Simulation summary

dielectric-dependent PBE0 run on amorphous Mg0.7Al0.3O0.84N0.21 on 4H-SiC (remark: a learned potential made the glass) finished: theoretical Eg of the dielectric = 4.59 eV
dielectric-dependent PBE0 run on amorphous Sr0.5Ti0.5O0.91N0.39 on top of GaN (remark: a learned potential made the glass) finished: theoretical Eg of the dielectric = 4.151 eV
dielectric-dependent PBE0 run on amorphous LuPO4 on 4H-SiC (remark: a learned potential made the glass) finished: theoretical Eg of the dielectric = 8.112 eV
dielectric-dependent PBE0 run on amorphous Ti0.6Ga0.4O1.1N0.47 on top of GaN (remark: a learned potential made the glass) finished: theoretical Eg of the dielectric = 3.640 eV
dielectric-dependent PBE0 run on amorphous Al0.6Si0.4O0.68N0.68 on Si (remark: a learned potential made the glass; this method failed its lab check) finished: theoretical Eg of the dielectric = 5.518 eV
dielectric-dependent PBE0 run on amorphous P0.7Y0.3O1.6N0.4 on GaN (remark: a learned potential made the glass) finished: theoretical Eg of the dielectric = 7.468 eV
dielectric-dependent PBE0 run on amorphous Al0.9Zn0.1O1.45 on top of 1L WS2 (remark: a learned potential made the glass; this method failed its lab check) finished: theoretical Eg of the dielectric = 6.819 eV